r2SCAN predicts that La5InAl5 (space group P-6m2) has a SC gap of 0.11 meV, a London penetration length of 110 nm, a ξ of 340 nm, a phonon-enhanced Sommerfeld coefficient of 23 mJ/(K² mol of formula units), a Fermi-level density of states g(E_F) summed over spin of 0.60 per eV per atom and an ω_p of 2.1 eV.
LDA gives rhombohedral SrMgSe2 (space group R-3m, No. 166) a reciprocal of the direction-averaged inverse hole effective mass of 0.342 m_e.
r2SCAN predicts that hexagonal Mg3Rh3Zn2B (space group P-62m, No. 189) has a d_NN(Rh–B) of 2.23 Å, a d_NN(Mg–B) of 2.61 Å and a d_NN(Mg–Zn) of 2.63 Å.
HSE06 gives N at the O position in edgarbaileyite (Hg6Si2O7) (4i site at (0.19, 0, 0.88)) a charge-state transition level (0/−1) referenced to the VBM of 0.85 eV and a charge-state transition level (0/−1) under the CBM of 1.51 eV.
r2SCAN predicts that HfFe4Pt (space group F-43m) has a nearest-neighbour Fe–Fe distance of 2.43 Å, a d_NN(Fe–Pt) of 2.86 Å and a d_NN(Hf–Fe) of 2.86 Å.
r2SCAN+U predicts that NaNpP2O7 (space group C2) has a spin splitting between the valence band edges of 3.03 eV and an energy of the other spin channel's band edge above the conduction band minimum of 0.24 eV.
r2SCAN predicts that hexagonal Y3InN2 (space group P63/mmc, No. 194) has a reflectivity (450 nm) of 25 %, a reflectivity (550 nm) of 45 %, a reflectivity (633 nm) of 55 % and a reflectivity (650 nm) of 55 %.
LDA (VWN) gives hexagonal CdAg6Al (space group P-6m2, No. 187) a DOS near E_F (about ±0.2 eV) of 0.334 states/eV per atom.
r2SCAN predicts that Ca2La6CoRu (space group Fm-3m) has a main component V_zz of the EFG tensor at Ru of 0.00 ×10²¹ V/m².
r2SCAN gives trigonal Zr2Nb2CN (space group P3m1, No. 156) a minimum optical phonon frequency ω_min at the Γ point (imaginary modes negative) of 50.61 cm^-1.
r2SCAN+rVV10 gives tetragonal Ba4SnP4 (space group P42/nmc, No. 137) an average electron effective mass of 0.78 m_e.
r2SCAN+rVV10 gives monoclinic Cs2PbSe2S (space group C2/m, No. 12) a main component V_zz of the EFG tensor at Pb of -28.0 ×10²¹ V/m², a η_Q(Pb) of 0.86, a main component V_zz of the EFG tensor at S of -14.2 ×10²¹ V/m², a η_Q(S) of 0.36, a magnitude of e²qQ/h at the S site of 23.8 MHz and a highest NQR transition frequency for S of 12.1 MHz.